a search for surface states (r2SCAN+rVV10) run on BaGe2P2 (P4_2mc, no. 105) (remark: may differ on a face or cut of like energy) finished: calculated reach of empty surface states into the gap = 0.25 eV, calculated reach of filled surface states into the gap = 0.00 eV, calculated part of the gap that surface states fill = 0.25 eV
a search for surface states (r2SCAN) run on HgGeN2 (Pna2_1, no. 33) (remark: may differ on a face or cut of like energy; a narrow gap among heavy atoms, without spin-orbit coupling) finished: calculated reach of empty surface states into the gap = 0.00 eV, calculated reach of filled surface states into the gap = 0.06 eV, calculated part of the gap that surface states fill = 0.06 eV